Computed values

crystal; symmetry; functional; result
CoPd5Pt6; No. 71; DFT-r2SCAN; "convex hull distance ΔE_hull 9 meV per atom; cohesive energy 5.01 eV per atom; electronic DOS g(E_F) 1.15 per eV per atom; band-structure Sommerfeld coefficient γ_band 32.5 mJ/(mol K²); density 16.41 g/cm³; heat of formation with spin-orbit effects included -0.062 eV per atom"
Sc2V2Ge2C; No. 139; DFT-r2SCAN; "convex hull distance ΔE_hull 0.0 meV per atom; cohesive energy 5.46 eV per atom; electronic DOS g(E_F) 0.49 per eV per atom; band-structure Sommerfeld coefficient γ_band 8.12 mJ/(mol K²); density 5.24 g/cm³"
CrPd9Al2; No. 123; DFT-r2SCAN; "convex hull distance ΔE_hull 31 meV per atom; cohesive energy 4.42 eV per atom; electronic DOS g(E_F) 0.75 per eV per atom; band-structure Sommerfeld coefficient γ_band 21.2 mJ/(mol K²); density 10.09 g/cm³"
Sc2Ti3Ge4; No. 14; DFT-r2SCAN; "convex hull distance ΔE_hull 0.0 meV per atom; cohesive energy 5.04 eV per atom; electronic DOS g(E_F) 0.64 per eV per atom; band-structure Sommerfeld coefficient γ_band 13.50 mJ/(mol K²); density 5.59 g/cm³"
ScHf5N4; No. 12; DFT-r2SCAN; "convex hull distance ΔE_hull 78 meV per atom; cohesive energy 7.09 eV per atom; electronic DOS g(E_F) 0.33 per eV per atom; band-structure Sommerfeld coefficient γ_band 7.8 mJ/(mol K²); density 11.9 g/cm³; heat of formation with spin-orbit effects included -1.587 eV per atom"
NiZn5; Amm2; DFT-r2SCAN; "convex hull distance ΔE_hull 74 meV per atom; cohesive energy 2.10 eV per atom; electronic DOS g(E_F) 0.32 per eV per atom; band-structure Sommerfeld coefficient γ_band 4.44 mJ/(mol K²); density 8.10 g/cm³"
Sr2Mg5Ga3; No. 115; DFT-r2SCAN; "convex hull distance ΔE_hull 89 meV per atom; cohesive energy 2.29 eV per atom; electronic DOS g(E_F) 0.41 per eV per atom; band-structure Sommerfeld coefficient γ_band 9.7 mJ/(mol K²); density 3.31 g/cm³"
LaMnFeC2; No. 119; DFT-r2SCAN; "convex hull distance ΔE_hull 101 meV per atom; cohesive energy 5.55 eV per atom; electronic DOS g(E_F) 0.38 per eV per atom; band-structure Sommerfeld coefficient γ_band 4.50 mJ/(mol K²); density 7.21 g/cm³"
TiV3Mo3; No. 2; DFT-r2SCAN; "convex hull distance ΔE_hull 40 meV per atom; cohesive energy 5.16 eV per atom; electronic DOS g(E_F) 0.99 per eV per atom; band-structure Sommerfeld coefficient γ_band 16.38 mJ/(mol K²); density 7.88 g/cm³"
Mg7Al; Fm-3m; DFT-r2SCAN; "convex hull distance ΔE_hull 36 meV per atom; cohesive energy 1.92 eV per atom; electronic DOS g(E_F) 0.39 per eV per atom; band-structure Sommerfeld coefficient γ_band 7.36 mJ/(mol K²); density 1.89 g/cm³"
Li3Pd4Ge; I4/mmm; DFT-r2SCAN; "convex hull distance ΔE_hull 0.0 meV per atom; cohesive energy 3.67 eV per atom; electronic DOS g(E_F) 0.28 per eV per atom; band-structure Sommerfeld coefficient γ_band 5.36 mJ/(mol K²); density 8.18 g/cm³"
La2MgIn; No. 47; DFT-r2SCAN; "convex hull distance ΔE_hull 38 meV per atom; cohesive energy 3.38 eV per atom; electronic DOS g(E_F) 0.84 per eV per atom; band-structure Sommerfeld coefficient γ_band 7.88 mJ/(mol K²); density 5.61 g/cm³"
SrSc4Ag5; No. 123; DFT-r2SCAN; "convex hull distance ΔE_hull 36 meV per atom; cohesive energy 3.46 eV per atom; electronic DOS g(E_F) 0.68 per eV per atom; band-structure Sommerfeld coefficient γ_band 16.1 mJ/(mol K²); density 6.24 g/cm³"
CaCuAs2; No. 62; DFT-r2SCAN; "convex hull distance ΔE_hull 28 meV per atom; cohesive energy 3.61 eV per atom; electronic DOS g(E_F) 0.50 per eV per atom; band-structure Sommerfeld coefficient γ_band 4.72 mJ/(mol K²); density 5.28 g/cm³"
Mg4Ir3Zn; No. 139; DFT-r2SCAN; "convex hull distance ΔE_hull 70 meV per atom; cohesive energy 4.04 eV per atom; electronic DOS g(E_F) 0.25 per eV per atom; band-structure Sommerfeld coefficient γ_band 4.72 mJ/(mol K²); density 10.18 g/cm³; heat of formation with spin-orbit effects included -0.311 eV per atom"
YMo2Ga4; No. 139; DFT-r2SCAN; "convex hull distance ΔE_hull 32 meV per atom; cohesive energy 4.22 eV per atom; electronic DOS g(E_F) 0.45 per eV per atom; band-structure Sommerfeld coefficient γ_band 7.42 mJ/(mol K²); density 7.92 g/cm³"